Formula  Space group  Functional  Result
K2PaPo3  No. 12  r2SCAN+rVV10  unit cell volume 965.8 Å³; number of atoms in the cell 24; volume per atom 40.24 Å³
gallium oxide Ga33O47  No. 6  r²SCAN  unit-cell volume 871.2 Å³; number of atoms in the cell 80